First-principles data

Formula	Symmetry	Method	Constant-volume heat capacity at 50 K [J/(mol K)]	Constant-volume heat capacity at 100 K [J/(mol K)]	Constant-volume heat capacity at 200 K [J/(mol K)]	Constant-volume heat capacity at 298 K [J/(mol K)]	Constant-volume heat capacity at 600 K [J/(mol K)]	Constant-volume heat capacity at 1000 K [J/(mol K)]
aluminium cyclohexaphosphate (AlP$_3$O$_9$)	-	r2SCAN	21	62	140	191	269	300
CaB$_5$O$_7$F$_3$	Cmc2$_1$, orthorhombic	r2SCAN	30	80	158	218	320	365